compound & space group & method & result \\
\hline
hexagonal Sc$_{3}$Zr$_{3}$FeBi$_{2}$ & P$\bar{6}$2m, #189 & r2SCAN & mean field temperature 624 K; Curie Weiss temperature 624 K \\
rhombohedral Na$_{6}$CoBr$_{8}$ & R$\bar{3}$m, #166 & r2SCAN+U+rVV10 & mean field temperature 1.6 K; Curie Weiss temperature -4.9 K; magnon bandwidth 0.56 meV \\
monoclinic Cs$_{2}$CoPdO$_{4}$ & C2/m, #12 & r2SCAN+U+rVV10 & mean field temperature 88 K; Curie Weiss temperature -91 K \\
orthorhombic RbSrPdF$_{6}$ & Imma, #74 & r2SCAN & mean field temperature 302 K; Curie Weiss temperature -325 K; magnon bandwidth 150 meV; fastest magnon speed 90 km/s \\
tetragonal Ti$_{2}$PdAl & P4/mmm, #123 & r2SCAN & mean field temperature 328 K; magnon bandwidth 508 meV \\
rhombohedral RhPd$_{2}$Pt$_{2}$ & R$\bar{3}$m, #166 & r2SCAN & mean field temperature 710 K; Curie Weiss temperature 641 K; magnon bandwidth 849 meV \\
C12H8MnN4S2 & C2/c & r2SCAN+rVV10 & mean field temperature 83 K; Curie Weiss temperature -83 K; magnon bandwidth 8.6 meV; fastest magnon speed 6.9 km/s \\